HfMnFe4 (F-43m) by DFT (r2SCAN) -> Fermi-level density of states 0.61 per eV per atom
Ni₂IrZn₈ (C2/m) by DFT (r2SCAN) -> Fermi-level density of states 0.27 per eV per atom
TbNiSb₂ (P4/nmm) by DFT (r2SCAN) -> Fermi-level density of states 0.55 per eV per atom
Ce3Ag4Ge4 (Immm) by DFT (r2SCAN) -> Fermi-level density of states 0.44 per eV per atom
VW₃Mo₄ (Pmmm) by DFT (r2SCAN) -> Fermi-level density of states 0.47 per eV per atom
Ca2Rh3Ir (P63/mmc) by DFT (r2SCAN) -> Fermi-level density of states 0.62 per eV per atom
Ca2In4Bi3 (C2/m) by r²SCAN+rVV10 -> Fermi-level density of states 0.49 per eV per atom
Cr3CoAs4 (P2/m) by DFT (r2SCAN) -> Fermi-level density of states 0.39 per eV per atom
TiNb₁₄Ir (Cmmm) by DFT (r2SCAN) -> Fermi-level density of states 1.16 per eV per atom
Y₂CuSe (Cmcm) by DFT (r2SCAN) -> Fermi-level density of states 0.52 per eV per atom
Zr₂IrIn (P4/mmm) by DFT (r2SCAN) -> Fermi-level density of states 0.56 per eV per atom
Nb₂MoS₆ (C2/m) by r²SCAN+rVV10 -> Fermi-level density of states 0.30 per eV per atom
La₄AlGe (F4̄3m) by DFT (r2SCAN) -> Fermi-level density of states 0.91 per eV per atom
CrMn₂Pt (P4/mmm) by DFT (r2SCAN) -> Fermi-level density of states 0.34 per eV per atom
CaFeRuB₂ (I4̄m2) by DFT (r2SCAN) -> Fermi-level density of states 0.21 per eV per atom
Rb2PuZrSe4 (P2/m) by r²SCAN+rVV10 -> Fermi-level density of states 0.43 per eV per atom
BaPtIn2Sn (I4mm) by DFT (r2SCAN) -> Fermi-level density of states 0.42 per eV per atom
HfZrIrPd (F4̄3m) by DFT (r2SCAN) -> Fermi-level density of states 0.76 per eV per atom
TiNi₂Cu₂ (Immm) by DFT (r2SCAN) -> Fermi-level density of states 0.58 per eV per atom
TiNi₄Zn₅ (P4/mmm) by DFT (r2SCAN) -> Fermi-level density of states 0.44 per eV per atom
MnAl3 (I4/mmm) by DFT (r2SCAN) -> Fermi-level density of states 0.40 per eV per atom
Ca2Mg5Ag5 (Pmmm) by DFT (r2SCAN) -> Fermi-level density of states 0.46 per eV per atom
TaNb₄Cu₄Si₄ (I4/m) by DFT (r2SCAN) -> Fermi-level density of states 0.27 per eV per atom
Y6SnBi2Te3 (C2/m) by r²SCAN+rVV10 -> Fermi-level density of states 0.31 per eV per atom